Crystal & Symmetry & Functional & Formation energy per atom [eV/atom] \\
\hline
InYN$_{2}$ & P4/mmm & LAK & -0.9 \\
CrGaO$_{2}$ & R$\bar{3}$m & r²SCAN+U & -1.8 \\